DFT results

barium calcium manganese oxide (Ba₂CaMnO₆) (C2/c, no. 15) was studied in r2SCAN+U, where its single-crystal elastic constant C44 equals 61.7 GPa, its single-crystal elastic constant C55 equals 71.2 GPa, its single-crystal elastic constant C66 equals 53.1 GPa, its single-crystal elastic constant C15 equals -16.4 GPa, its single-crystal elastic constant C25 equals 17.4 GPa and its single-crystal elastic constant C35 equals 0.0 GPa.

Within r²SCAN, hafnium molybdenum carbide (Hf₃MoC₄) (R3̄m, no. 166) is found to have a single-crystal elastic constant C11 of 530 GPa, a single-crystal elastic constant C12 of 127 GPa, a single-crystal elastic constant C13 of 149 GPa, a single-crystal elastic constant C33 of 525 GPa, a single-crystal elastic constant C44 of 212 GPa and a single-crystal elastic constant C14 of -16.9 GPa.

Within r²SCAN, AgCuP₂O₆ (C2/c, no. 15) (remark: elastically unstable) is found to have a single-crystal elastic constant C11 of 49.0 GPa, a single-crystal elastic constant C12 of 27.5 GPa, a single-crystal elastic constant C13 of 68.8 GPa, a single-crystal elastic constant C22 of 43.8 GPa, a single-crystal elastic constant C23 of 51.4 GPa and a single-crystal elastic constant C33 of 158 GPa.

C₁₁H₁₁N₃O₄ (P1̄, no. 2) was studied in r2SCAN+rVV10, where its single-crystal elastic constant C45 equals 0.5 GPa, its single-crystal elastic constant C46 equals 0.8 GPa and its single-crystal elastic constant C56 equals -0.7 GPa.